{"compound": "CuP10", "space_group": "P-1, No. 2", "system": "electrons as charge carriers", "method": "r2SCAN + spin-orbit coupling", "remark": "The undoped crystal's own electrons and holes change the coefficient by 10 μV/K or more up to 10¹⁸ per cm³ at 900 K, and the second set's often at heavier doping and lower temperature too. Those values hang on the gap, and on giving electrons and holes the same relaxation time. r2SCAN usually makes a gap too narrow. HSE06 gives these bands a gap of 1.67 eV", "thermopower S with 1e+18 carriers/cm³ at 600 K [μV K⁻¹]": -628, "thermopower S with 1e+19 carriers/cm³ at 600 K [μV K⁻¹]": -430, "thermopower S with 1e+20 carriers/cm³ at 600 K [μV K⁻¹]": -235, "thermopower S with 1e+21 carriers/cm³ at 600 K [μV K⁻¹]": -67}
{"compound": "SrMgH4", "space_group": "Cmc21, No. 36", "system": "hole-type charge carriers", "method": "r2SCAN + spin-orbit coupling", "thermopower S with 1e+18 carriers/cm³ at 600 K [μV K⁻¹]": 582, "thermopower S with 1e+19 carriers/cm³ at 600 K [μV K⁻¹]": 386, "thermopower S with 1e+20 carriers/cm³ at 600 K [μV K⁻¹]": 204, "thermopower S with 1e+21 carriers/cm³ at 600 K [μV K⁻¹]": 94}
{"compound": "3R-silver gallium oxide", "system": "hole-type charge carriers", "method": "r2SCAN + spin-orbit coupling", "remark": "The undoped crystal's own electrons and holes change the coefficient by 10 μV/K or more up to 10¹⁸ per cm³ at 900 K, and the second set's often at heavier doping and lower temperature too. Those values hang on the gap, and on giving electrons and holes the same relaxation time. r2SCAN usually makes a gap too narrow. HSE06 gives these bands a gap of 2.01 eV", "thermopower S with 1e+18 carriers/cm³ at 600 K [μV K⁻¹]": 782, "thermopower S with 1e+19 carriers/cm³ at 600 K [μV K⁻¹]": 584, "thermopower S with 1e+20 carriers/cm³ at 600 K [μV K⁻¹]": 386, "thermopower S with 1e+21 carriers/cm³ at 600 K [μV K⁻¹]": 195}
{"compound": "ordered W0.25Mo0.75Te1.5Se0.5", "space_group": "P-6m2, No. 187", "system": "electrons as charge carriers", "method": "r2SCAN + spin-orbit coupling", "remark": "The undoped crystal's own electrons and holes change the coefficient by 10 μV/K or more up to 10¹⁸ per cm³ at 600 K and up to 10¹⁹ at 900 K, and the second set's often at heavier doping and lower temperature too. Those values hang on the gap, and on giving electrons and holes the same relaxation time. r2SCAN usually makes a gap too narrow", "thermopower S with 1e+18 carriers/cm³ at 600 K [μV K⁻¹]": -269, "thermopower S with 1e+19 carriers/cm³ at 600 K [μV K⁻¹]": -298, "thermopower S with 1e+20 carriers/cm³ at 600 K [μV K⁻¹]": -115}
{"compound": "beta-magnesium silver antimonide", "system": "hole-type charge carriers", "method": "r2SCAN + spin-orbit coupling", "remark": "The undoped crystal's own electrons and holes change the coefficient by 10 μV/K or more up to 10²¹ per cm³ at 300 K, up to 10²¹ at 600 K and up to 10²¹ at 900 K, and the second set's often at heavier doping and lower temperature too. Those values hang on the overlap, and on giving electrons and holes the same relaxation time. r2SCAN can close a real gap. HSE06 gives these bands no gap", "thermopower S with 1e+18 carriers/cm³ at 600 K [μV K⁻¹]": 13, "thermopower S with 1e+19 carriers/cm³ at 600 K [μV K⁻¹]": 13, "thermopower S with 1e+20 carriers/cm³ at 600 K [μV K⁻¹]": 14, "thermopower S with 1e+21 carriers/cm³ at 600 K [μV K⁻¹]": 21}
{"compound": "PbPdF4", "space_group": "I4/mcm, No. 140", "system": "hole-type charge carriers", "method": "r2SCAN + spin-orbit coupling", "remark": "The undoped crystal's own electrons and holes change the coefficient by 10 μV/K or more up to 10¹⁹ per cm³ at 900 K, and the second set's often at heavier doping and lower temperature too. Those values, of which some even have their sign reversed, hang on the gap, and on giving electrons and holes the same relaxation time. r2SCAN usually makes a gap too narrow. HSE06 gives these bands a gap of 2.87 eV; The holes are so heavy that they may hop rather than move in bands, which the calculation assumes", "thermopower S with 1e+18 carriers/cm³ at 600 K [μV K⁻¹]": 833, "thermopower S with 1e+19 carriers/cm³ at 600 K [μV K⁻¹]": 634, "thermopower S with 1e+20 carriers/cm³ at 600 K [μV K⁻¹]": 437, "thermopower S with 1e+21 carriers/cm³ at 600 K [μV K⁻¹]": 245}
{"compound": "scandium(III) sulfide", "space_group": "C2/c, No. 15", "system": "hole-type charge carriers", "method": "HSE06 + spin-orbit coupling", "thermopower S with 1e+18 carriers/cm³ at 600 K [μV K⁻¹]": 579, "thermopower S with 1e+19 carriers/cm³ at 600 K [μV K⁻¹]": 385, "thermopower S with 1e+20 carriers/cm³ at 600 K [μV K⁻¹]": 218, "thermopower S with 1e+21 carriers/cm³ at 600 K [μV K⁻¹]": 116}
{"compound": "La2Te2S", "space_group": "Cmc21, No. 36", "system": "hole-type charge carriers", "method": "HSE06 + spin-orbit coupling", "thermopower S with 1e+18 carriers/cm³ at 600 K [μV K⁻¹]": 650, "thermopower S with 1e+19 carriers/cm³ at 600 K [μV K⁻¹]": 452, "thermopower S with 1e+20 carriers/cm³ at 600 K [μV K⁻¹]": 261, "thermopower S with 1e+21 carriers/cm³ at 600 K [μV K⁻¹]": 98}
{"compound": "Sn2TeS6", "space_group": "P-31m, No. 162", "system": "hole-type charge carriers", "method": "r2SCAN + spin-orbit coupling", "remark": "The undoped crystal's own electrons and holes change the coefficient by 10 μV/K or more up to 10¹⁸ per cm³ at 900 K, and the second set's often at heavier doping and lower temperature too. Those values hang on the gap, and on giving electrons and holes the same relaxation time. r2SCAN usually makes a gap too narrow. HSE06 gives these bands a gap of 1.36 eV", "thermopower S with 1e+18 carriers/cm³ at 600 K [μV K⁻¹]": 630, "thermopower S with 1e+19 carriers/cm³ at 600 K [μV K⁻¹]": 432, "thermopower S with 1e+20 carriers/cm³ at 600 K [μV K⁻¹]": 240, "thermopower S with 1e+21 carriers/cm³ at 600 K [μV K⁻¹]": 90}
{"compound": "ordered Cd0.5Zn0.5GeP2", "space_group": "I-4, No. 82", "system": "electrons as charge carriers", "method": "r2SCAN + spin-orbit coupling", "thermopower S with 1e+18 carriers/cm³ at 600 K [μV K⁻¹]": -514, "thermopower S with 1e+19 carriers/cm³ at 600 K [μV K⁻¹]": -321, "thermopower S with 1e+20 carriers/cm³ at 600 K [μV K⁻¹]": -165, "thermopower S with 1e+21 carriers/cm³ at 600 K [μV K⁻¹]": -96}
{"compound": "BaBiAlS4", "space_group": "P21/m, No. 11", "system": "hole-type charge carriers", "method": "HSE06 + spin-orbit coupling", "thermopower S with 1e+18 carriers/cm³ at 600 K [μV K⁻¹]": 739, "thermopower S with 1e+19 carriers/cm³ at 600 K [μV K⁻¹]": 541, "thermopower S with 1e+20 carriers/cm³ at 600 K [μV K⁻¹]": 344, "thermopower S with 1e+21 carriers/cm³ at 600 K [μV K⁻¹]": 154}
{"compound": "C4H9NaO7", "space_group": "P-1", "system": "electrons", "method": "r2SCAN + spin-orbit coupling", "thermopower S with 1e+18 carriers/cm³ at 600 K [μV K⁻¹]": -712, "thermopower S with 1e+19 carriers/cm³ at 600 K [μV K⁻¹]": -513, "thermopower S with 1e+20 carriers/cm³ at 600 K [μV K⁻¹]": -314, "thermopower S with 1e+21 carriers/cm³ at 600 K [μV K⁻¹]": -113}
{"compound": "Zn4P6N12S", "space_group": "I-43m, No. 217", "system": "hole-type charge carriers", "method": "HSE06 + spin-orbit coupling", "thermopower S with 1e+18 carriers/cm³ at 600 K [μV K⁻¹]": 807, "thermopower S with 1e+19 carriers/cm³ at 600 K [μV K⁻¹]": 609, "thermopower S with 1e+20 carriers/cm³ at 600 K [μV K⁻¹]": 410, "thermopower S with 1e+21 carriers/cm³ at 600 K [μV K⁻¹]": 214}
{"compound": "silica", "space_group": "P6322, No. 182", "system": "hole-type charge carriers", "method": "HSE06 + spin-orbit coupling", "thermopower S with 1e+18 carriers/cm³ at 600 K [μV K⁻¹]": 792, "thermopower S with 1e+19 carriers/cm³ at 600 K [μV K⁻¹]": 594, "thermopower S with 1e+20 carriers/cm³ at 600 K [μV K⁻¹]": 397, "thermopower S with 1e+21 carriers/cm³ at 600 K [μV K⁻¹]": 205}
{"compound": "Ni2In-type calcium hydride", "space_group": "P63/mmc, No. 194", "system": "hole-type charge carriers", "method": "r2SCAN + spin-orbit coupling", "thermopower S with 1e+18 carriers/cm³ at 600 K [μV K⁻¹]": 476, "thermopower S with 1e+19 carriers/cm³ at 600 K [μV K⁻¹]": 280, "thermopower S with 1e+20 carriers/cm³ at 600 K [μV K⁻¹]": 106}
{"compound": "Sc2TiRh5B2", "space_group": "P4/mbm, No. 127", "system": "electrons as charge carriers", "method": "r2SCAN + spin-orbit coupling", "remark": "The undoped crystal's own electrons and holes change the coefficient by 10 μV/K or more up to 10²¹ per cm³ at 300 K, up to 10²¹ at 600 K and up to 10²¹ at 900 K, and the second set's often at heavier doping and lower temperature too. Those values hang on the overlap, and on giving electrons and holes the same relaxation time. r2SCAN can close a real gap", "thermopower S with 1e+18 carriers/cm³ at 600 K [μV K⁻¹]": -9, "thermopower S with 1e+19 carriers/cm³ at 600 K [μV K⁻¹]": -9, "thermopower S with 1e+20 carriers/cm³ at 600 K [μV K⁻¹]": -9, "thermopower S with 1e+21 carriers/cm³ at 600 K [μV K⁻¹]": -9}